Crystal	Symmetry	Functional	Result
F₈SiZn₂	C2/m	PET-MAD-S 1.6+D3(BJ) (machine-learned potential)	cell volume V (Z = 2) 234.2 Å³; volume per atom 10.65 Å³
CsCl-type caesium auride	Pm3̄m	PBE+D3(BJ)	cell volume V (2 atoms) 69.62 Å³; volume per atom 34.81 Å³
Al₂Ge₂O₇	P4₃2₁2	r²SCAN	cell volume V 467.4 Å³; number of formula units Z 4
Co₅K₃S₉	Cm	r²SCAN	cell volume V (Z = 2) 628.3 Å³; volume per atom 18.48 Å³
BaZnSb2	P4/nmm	GGA-PBEsol	cell volume V (8 atoms) 231.2 Å³; volume per atom 28.90 Å³
vacancy-ordered double perovskite cesium hexabromotellurate(IV)	-	rev-vdW-DF2	cell volume V 1295 Å³; number of formula units Z 4
yttrium orthotantalate (YTaO₄)	Cmmm	GGA-PBE	cell volume V 162.3 Å³; number of atoms in the cell 12
Ge₃In₃Y₂	Pmmm	r²SCAN	cell volume V (8 atoms) 177.9 Å³; volume per atom 22.24 Å³
AuCuNi₂Sn₄	P2/m	r²SCAN	cell volume V 149.6 Å³; number of atoms in the cell 8; volume per atom 18.70 Å³
Ca₂SiTe₄	Cmmm	GGA-PBEsol	cell volume V (14 atoms) 462.9 Å³; volume per atom 33.07 Å³
Pb4SSe2Te	Cm	GGA-PBE	cell volume V 497.3 Å³; number of formula units Z 2
CdS₂Zn	P4̄m2	GGA-PBEsol	cell volume V 86.68 Å³; number of formula units Z 1
In3PAs2	P3m1	PET-OMat-S (machine-learned potential)	cell volume V (12 atoms) 342.8 Å³
La2OCl	R-3m	BEEF-vdW	cell volume V (hexagonal axes, Z = 3) 260.2 Å³
rubidium orthovanadate (Rb₃VO₄)	P2₁	r²SCAN	cell volume V 322.6 Å³; number of atoms in the cell 16
CoO₂Sr	Fmmm	r²SCAN	cell volume V 421.1 Å³; number of formula units Z 8